Formula  Symmetry  Theory  Total moment (4f moments not included) [μB per formula unit]
rhombohedral Tl₃Er₃PaS₈  R3̄m, rhombohedral  r2SCAN+rVV10  0.00